Calculated properties

Crystal; Space group; System; Theory; Remark; Density of states within about 0.4 eV of the Fermi energy [states/eV per atom]
C4HfMoZr2; R3m, rhombohedral; tungsten substituting for molybdenum, 1 out of 4; DFT (PBEsol); doubtful: the cells may differ in a second way, such as a distortion that only some of them made, so their differences needn't come from the stated change; 0.263